Simulation summary

| compound | space group | theory | result |
|---|---|---|---|
| scheelite zirconium germanate | - | rigid-ion Morse (force field) | cell volume V 252.9 Å³; number of atoms in the cell 24; volume per atom 10.54 Å³ |
| cubic Cu4AuLa | F-43m, #216 | WC | cell volume V 367.9 Å³; number of formula units Z 4 |
| cubic SnHf15O32 | Im-3m, #229 | r²SCAN | cell volume V (Z = 2) 1024 Å³ |
| orthorhombic Al3GaInAs5 | Imm2, #44 | PET-MAD-S 1.6 (machine-learned potential) | cell volume V 478.5 Å³; number of formula units Z 2 |
| Ba6Ni2O9 | R-3 | r2SCAN+U | cell volume V (hexagonal axes, 51 atoms) 918.5 Å³ |
| hexagonal CuLa | P63/mmc, #194 | HSEsol | cell volume V 202.0 Å³; number of atoms in the cell 8 |
| tetragonal germanium disulfide (GeS2) | P42/nmc, #137 | DFT-LDA | cell volume V (6 atoms) 124.0 Å³ |
| orthorhombic ZnPd2CaSr | Imm2, #44 | r²SCAN | cell volume V (10 atoms) 226.1 Å³ |
| hexagonal AuBaP | P-6m2, #187 | DFT-LDA | cell volume V (9 atoms) 219.8 Å³ |
| trigonal AlGa3Sc2N6 | P3m1, #156 | GGA-PBEsol | cell volume V 118.1 Å³; number of formula units Z 1 |
| orthorhombic tin monoxide (SnO) | Pmn21, #31 | PBE+D3(BJ) | cell volume V 74.17 Å³; number of atoms in the cell 4; volume per atom 18.54 Å³ |
| triclinic Sn3CdO7 | P-1, #2 | r²SCAN | cell volume V (22 atoms) 265.5 Å³; volume per atom 12.07 Å³ |